DFT results

[r²SCAN+rVV10] Ca2ZnN2 (I4/mmm): cell volume (10 atoms) = 157.9 Å³